[r²SCAN] Rb6Te2O3F2 (P3m1, no. 156): formation enthalpy = -1.9 eV/atom